Calculated properties

## CaCu6Ge2 [C2/m, no. 12]
r2SCAN results
calculated density: 6.71 g/cc
cohesive energy of the solid: 3.80 eV/atom
D(E_F): 0.34 per eV per atom

## Ca2Pd5Au12 [R-3m, no. 166]
r2SCAN results
DOS at E_F: 0.31 per eV per atom

## HfVF6 [Fm-3m, no. 225]
r2SCAN+U results
size of the V NMR quadrupolar coupling C_Q: 0.010 MHz
highest V NQR frequency: 0.0021 MHz
EFG V_zz (F): 7.07 ×10²¹ V/m²
EFG asymmetry parameter η at the F site: 0.00

## Ni20Al3B6 [Fm-3m]
r2SCAN results
mean net atomic charge of Ni from Bader analysis: -0.21 e
mean net atomic charge of Al from Bader analysis: 2.01 e
mean net atomic charge of B from Bader analysis: -0.30 e

## Ba2CrSbO6 [Fm-3m]
PET-OMat-S (machine-learned potential) results
lowest optical phonon frequency at Γ (imaginary shown as negative): 123.4 cm^-1

## Ba2AgZn3Al4 [P-4m2]
r2SCAN results
ρλ along the worst axis: 22.6 ×10⁻¹⁶ Ω m²

## olivine-type Ca2SiSe4
Boltzmann equation in r2SCAN+rVV10 results
wave-like tunneling fraction of the lattice thermal conductivity at 300 K from the Boltzmann transport equation with r2SCAN: 8.80 %
anisotropy factor κ_lat(max)/κ_lat(min) at T = 300 K from the BTE with the r2SCAN meta-GGA: 2.03
lattice thermal conductivity along the least conductive direction at 300 K (BTE, r2SCAN): 1.55 W/(m·K)
average phonon broadening relative to mode frequency at 300 K from the BTE with the r2SCAN functional: 1.66 %
isotropic average of the lattice thermal conductivity tensor at 300 K (Boltzmann transport, r2SCAN meta-GGA): 2.36 W/(m·K)

## silicon diselenide [Fdd2, no. 43], on the lattice of GeSe2
MACE-MPA-0 (machine-learned potential) results
lowest optical phonon frequency at Γ (imaginary shown as negative): 24.82 cm^-1

## TaCrCo [Imma, no. 74]
r2SCAN results
Ta 5d partial density of states at the Fermi level per eV per Ta atom: 0.89
Cr 3d partial density of states at the Fermi level per eV per Cr atom: 0.85
Co 3d partial density of states at the Fermi level per eV per Co atom: 0.74

## ZrCuGeP [P4/nmm]
r2SCAN results
bulk elastic modulus: 138 GPa

## In2SeMoO8 [Cmmm]
MACE-MPA-0 (machine-learned potential) results
lowest optical phonon frequency at Γ (imaginary shown as negative): -303.1 cm^-1

## Er3CoSi3 [C2/m, no. 12], (001) surface, terminated by Er over Co
r2SCAN results
WF: 2.90 eV

## YAgF4 [P4/mmm, no. 123]
r2SCAN results
clamped-ion dielectric permittivity ε(∞): 2.57
ionic permittivity: 6.07
refractive index (RI): 1.60
optical anisotropy Δn: 0.004
R (below E_g): 0.054
optical polarizability: 7.01 Å³ per formula unit

## L12 YTl3
r2SCAN results
Y–Tl nearest-neighbor distance: 3.35 angstrom

## LiEu2IrO6 [P21/c], (010) surface, ending in O over O
r2SCAN results
magnetic moment within the atomic spheres of the uppermost Eu atoms: 6.14 Bohr magnetons
magnetic moment within the atomic spheres of the uppermost Ir atoms: 0.95 Bohr magnetons

## CaYIrRh3 [R3m], +1.2% shear strain between [0001] and [1-100]
CHGNet 0.3.0 (machine-learned potential) results
lowest optical phonon frequency at Γ (imaginary shown as negative): 61.91 cm^-1